When CdPb₃Sn₂S₆ in Pm is calculated with BLYP, the unit cell volume is 344.9 Å³, the number of formula units Z is 1 and the volume per atom is 28.74 Å³.
When Zn₃AlSb₃ in P4₂/nmc is calculated with r²SCAN+rVV10, the volume of the unit cell (56 atoms) is 1453 Å³.
We ran DFT (r2SCAN) on Sc₄In₂YN₇ in R3m and found that its conventional cell volume (hexagonal axes) is 512.0 Å³ and its number of formula units Z is 3.
When NbCo3 in P63mc is calculated with PBE0, the unit cell volume (Z = 6) is 315.6 Å³ and the volume per atom is 13.15 Å³.
When body-centered cubic rubidium is calculated with DFT (PBE), the volume of the unit cell (2 atoms) is 182.4 Å³.
We ran PET-OMat-S (machine-learned potential) on Cs₂Cd₂PBi in P4mm and found that its unit cell volume (Z = 1) is 215.3 Å³.
We ran hybrid DFT (HSE06) on copper germanium sulfide (Cu₂GeS₃) in Cmc2₁ and found that its cell volume V is 448.2 Å³ and its number of formula units Z is 4.
We ran DFT (PBE) on B2 ScRu in Pm3̄m and found that its unit cell volume (2 atoms) is 33.08 Å³ and its volume per atom is 16.54 Å³.
When Hf₃ZnN in Cmcm is calculated with DFT (r2SCAN), the cell volume (Z = 4) is 326.0 Å³.
When Ti3RhNi2 in P4/mmm is calculated with HSE12s, the volume of the unit cell (6 atoms) is 82.70 Å³ and the volume per atom is 13.78 Å³.
We ran DFT (r2SCAN) on Sc₃RhGa₃ in C2/m and found that its unit cell volume (Z = 4) is 526.7 Å³ and its volume per atom is 18.81 Å³.
We ran CHGNet 0.3.0 (machine-learned potential) on NaRhF₆ in R3̄ and found that its unit-cell volume (hexagonal axes) is 362.6 Å³ and its number of atoms in the cell is 24.
We ran TM on ZnAl₂B₆ in P6/mmm and found that its unit-cell volume (9 atoms) is 76.28 Å³ and its volume per atom is 8.476 Å³.
We ran r²SCAN+rVV10 on Hg3BeSe4 in P-43m and found that its conventional cell volume is 203.8 Å³ and its number of atoms in the cell is 8.
We ran DFT (r2SCAN) on Rh3InPbSe2 in R-3m and found that its cell volume V (hexagonal axes, Z = 3) is 406.8 Å³.
We ran DFT (r2SCAN) on SrZnPd₂Ga in I4̄m2 and found that its cell volume (10 atoms) is 200.8 Å³.
We ran EAM (force field) on AgAl in P3m1 (remark: doubtful: it relaxed to a cell whose proportions differ from the given one's by over 8%) and found that its cell volume V is 67.46 Å³ and its number of atoms in the cell is 4.
When Mn₂CoCuSb₂ in P4/nmm is calculated with DFT (r2SCAN), the unit cell volume (12 atoms) is 208.2 Å³.
When HfMo in Pm3̄m is calculated with DFT (r2SCAN), the unit cell volume is 36.24 Å³ and the number of formula units Z is 1.
We ran MS1 on AlGaS₂Te in Cc and found that its unit-cell volume (20 atoms) is 529.7 Å³.
We ran r²SCAN+rVV10 on Sb₂AsSe₂ in C2/m and found that its conventional cell volume (20 atoms) is 532.0 Å³.
We ran DFT (PBEsol) on In2SnTe in I-42d and found that its volume of the unit cell is 573.9 Å³ and its number of formula units Z is 4.
We ran DFT (r2SCAN) on InAl(BO₃)₂ in R32 and found that its conventional cell volume (hexagonal axes) is 549.6 Å³ and its number of formula units Z is 6.
When Ti₂ZrMoSe₆S₂ in C2 is calculated with rVV10, the volume of the conventional unit cell is 538.9 Å³ and the number of atoms in the cell is 24.
We ran r²SCAN+U on molybdenum sesquioxide (Mo₂O₃) in R3̄c and found that its unit cell volume (hexagonal axes) is 361.2 Å³ and its number of formula units Z is 6.
When Ni₅Pd in P4/mmm is calculated with BLYP, the unit cell volume is 73.72 Å³, the number of atoms in the cell is 6 and the volume per atom is 12.29 Å³.
We ran SevenNet-0+D3(BJ) (machine-learned potential) on cubic lead titanium oxide in Pm3̄m and found that its cell volume V is 61.42 Å³, its number of atoms in the cell is 5 and its volume per atom is 12.28 Å³.
We ran r²SCAN+U on Rb₂MnCl₅ in P4/mmm and found that its unit cell volume is 246.8 Å³ and its number of atoms in the cell is 8.
When CsSrSb in P4/nmm is calculated with HSEsol, the unit cell volume is 278.8 Å³, the number of atoms in the cell is 6 and the volume per atom is 46.47 Å³.
When Li₃Ag in Fm3̄m is calculated with DFT (r2SCAN), the volume of the unit cell (Z = 4) is 267.5 Å³.
We ran DFT (PBEsol) on Mg₄Se₃Te in Cm and found that its unit cell volume is 445.1 Å³ and its number of formula units Z is 2.
We ran SevenNet-l3i5 (machine-learned potential) on α-cristobalite silicon dioxide and found that its unit cell volume is 184.9 Å³ and its number of formula units Z is 4.